Computed values

lanarkite-type Pb$_2$O(SeO$_4$), holes in the valence band; r2SCAN + SOC; highest power factor over relaxation time (300 K) 8.9 ×10¹⁰ W/(m K² s); highest power factor over relaxation time (600 K) 20 ×10¹⁰ W/(m K² s); highest power factor over relaxation time (900 K) 27 ×10¹⁰ W/(m K² s)
La$_2$Cu$_3$Si$_5$ (Ibam); r2SCAN; interband ε2 (0.5 eV) 59; interband ε2 (0.75 eV) 48; interband ε2 (1 eV) 37; interband ε2 (1.25 eV) 33; interband ε2 (1.5 eV) 29; interband ε2 (2 eV) 24
Fe$_3$Pt$_3$Sb$_2$As (P-6), constrained to the Fe$_3$Ni$_3$Sb$_2$As lattice; PBEsol; lowest optical phonon at the zone centre (negative if imaginary) -79.75 cm⁻¹
Y3BiO6 (R-3), element: Bi; a learned potential, harmonic, on a structure that the potential relaxed and DFT didn't; lowest optical phonon at Γ (negative if imaginary) by a learned potential -31 cm⁻¹; highest phonon at Γ without the LO shift by a learned potential 585 cm⁻¹; lowest phonon among the waves that double the cell (negative if imaginary) by a learned potential -51 cm⁻¹; most imaginary phonon (negative, or 0 if there is none) by a learned potential -51 cm⁻¹; top of the phonon spectrum by a learned potential 612 cm⁻¹
MoFe$_3$ (Cmcm); PET-OMat-S (machine-learned potential); volume 12.4 Å³/atom
Na4US5 (I4/m, #87); r2SCAN; calculated least direct gap 1.10 eV; calculated band gap with spin-orbit coupling 0.86 eV
Ag2Au9Ga (P4/mmm); r2SCAN; mean Bader charge (Ag) 0.29 e; mean Bader charge (Au) -0.15 e; mean Bader charge (Ga) 0.73 e
Y$_3$Pd$_2$ (P4/mbm); r2SCAN; density 6.61 g/cm³; energy above competing phases 23 meV/atom; cohesive energy 4.83 eV/atom; states at Fermi level 0.67 per eV per atom
Ba2AuInO4 (P4/mmm); HSE06; calculated band gap 2.77 eV
LaYBi2 (R-3m); r2SCAN+rVV10; mean Bader basin volume (La) 24.7 Å³; mean Bader basin volume (Y) 17.9 Å³; mean Bader basin volume (Bi) 46.1 Å³
claudetite (As2O3) (P21/c); r2SCAN+rVV10; cohesive energy 4.23 eV per atom; vs expt.: cohesive energy = 4.1007 eV per atom (claudetite, 0 K)
V$_5$WRh$_2$ (Amm2); r2SCAN; energy of formation -0.26 eV/atom